DFT results

Compound & Symmetry & Method & Result \\
\hline
Be4F2O7Si2 & Imm2, #44 & PBE & unit cell volume (30 atoms) 339.3 Å³ \\
Cu2FN & P-4m2, #115 & PBE & unit-cell volume 48.39 Å³; number of formula units Z 1 \\
MoSe4Sn & I-4, #82 & LDA & unit-cell volume 335.7 Å³; number of atoms in the cell 12; volume per atom 27.98 Å³ \\
AlCd3Pt4 & P4/mmm, #123 & r²SCAN & unit-cell volume 130.6 Å³; number of atoms in the cell 8; volume per atom 16.33 Å³ \\